{"compound": "RbVO6S", "space_group": "P212121", "method": "DFT-r2SCAN", "magnitude of e²qQ/h at the V site [MHz]": 4.89, "max. NQR freq. (V) [MHz]": 1.01, "V_zz(S) [×10²¹ V/m²]": -3.63, "asymmetry parameter η of the S EFG tensor": 0.95, "magnitude of e²qQ/h at the S site [MHz]": 6.09, "max. NQR freq. (S) [MHz]": 3.47}
{"compound": "PdMg3La", "space_group": "P21/m", "method": "DFT-r2SCAN", "imaginary dielectric function ε_2 (interband only) at 0.5 eV": 80, "imaginary dielectric function ε_2 (interband only) at 0.75 eV": 62, "imaginary dielectric function ε_2 (interband only) at 1 eV": 51, "imaginary dielectric function ε_2 (interband only) at 1.25 eV": 34, "imaginary dielectric function ε_2 (interband only) at 1.5 eV": 26, "imaginary dielectric function ε_2 (interband only) at 2 eV": 15}
{"compound": "Hg4SSeTe2", "space_group": "P3m1", "method": "DFT-r2SCAN", "calculated density [g/cc]": 7.683, "mean NN distance [Å]": 2.694, "a [Å]": 4.469, "c [Å]": 14.60, "avg. NN distance at the Hg site (4 neighbors) [Å]": 2.741}
{"compound": "MgSrBaAsP", "space_group": "Cmc21", "system": "mobile holes (h⁺)", "method": "HSE06+SOC", "thermopower at 600 K for a doping level of 1e+18 cm⁻³ [uV/K]": 599, "thermopower at 600 K for a doping level of 1e+19 cm⁻³ [uV/K]": 402, "thermopower at 600 K for a doping level of 1e+20 cm⁻³ [uV/K]": 219, "thermopower at 600 K for a doping level of 1e+21 cm⁻³ [uV/K]": 78}
{"compound": "Bi4Se3 (0001)/Li3NbO4 (110)", "method": "r2SCAN+rVV10", "remark": "this method failed a lab check: work of separation", "W_sep [J/m2]": 0.315}
{"compound": "Cd2Ba2O2TeS", "space_group": "P3m1", "method": "r2SCAN shifted to the HSE06 gap+SOC", "RI (long-wavelength limit)": 2.25, "high-frequency dielectric constant ε_∞": 5.07, "refractive index n (λ = 589 nm)": 2.39, "static electronic birefringence": 0.137, "double refraction for 589 nm light": 0.176, "direct absorption onset at α = 1 μm⁻¹ [eV]": 2.73}
{"compound": "Ru (0001)/KZnF3 (110)", "method": "r2SCAN+rVV10", "remark": "this method failed a lab check: work of separation", "W_sep [J/m2]": 0.80}
{"compound": "CaBa2S3", "space_group": "P-3m1", "system": "mobile holes (h⁺)", "method": "r2SCAN+SOC", "maximum power factor divided by relaxation time at 300 K [×10¹⁰ W/(m K² s)]": 12, "maximum power factor divided by relaxation time at 600 K [×10¹⁰ W/(m K² s)]": 34, "maximum power factor divided by relaxation time at 900 K [×10¹⁰ W/(m K² s)]": 48}